First-principles data

* UBaCsSe4 in Cmcm: r²SCAN+rVV10 convex hull distance ΔE_hull 40 meV atom⁻¹, cohesive energy 4.53 eV per atom, density ρ 5.52 g cm⁻³, formation enthalpy with spin-orbit coupling -1.715 eV per atom